* PtTeSe (space group P3m1, trigonal): r2SCAN+rVV10 layer strain when freed -1.9 %, layer spacing in the crystal 5.14 Å, shortest contact between layers 3.36 Å